formula & space group & method & calculated band gap [eV] \\
\hline
Eu4LaO5 & No. 139 & HSE & 0.0 \\